## strontium sulphate (Cmcm, orthorhombic)
r2SCAN+U, scaled to measurement results
Mn²⁺ emission energy (r2SCAN+U): 2.53 eV

## Ca2HfO4 (Pbam)
r2SCAN+U, scaled to measurement results
Mn²⁺ emission energy (r2SCAN+U): 1.64 eV